Calculated properties

Calculations on ordered Ga0.8Al0.2N in #119 with PBEsol yield a lowest optical phonon at the zone centre (negative if imaginary) of 128.2 cm⁻¹.
Calculations on CdSnSbAs in #24 with HSE06 + spin-orbit coupling yield a undoped Seebeck coefficient with scattering by density of states (300 K) of -48 μV/K, a undoped Seebeck coefficient with scattering by density of states (600 K) of -35 μV/K and a undoped Seebeck coefficient with scattering by density of states (900 K) of -30 μV/K.
With r²SCAN+rVV10 with HSE06 band edges, we obtain for the tetragonal ZrO2(001)/tetragonal BiOI(001) heterojunction a valence offset (film less substrate) of -1.90 eV.
Calculations on Sc4Sb2AsS in #10 with r2SCAN yield a mean Bader basin volume (Sc) of 11.6 Å³, a mean Bader basin volume (Sb) of 36.0 Å³, a mean Bader basin volume (As) of 31.1 Å³ and a mean Bader basin volume (S) of 27.7 Å³.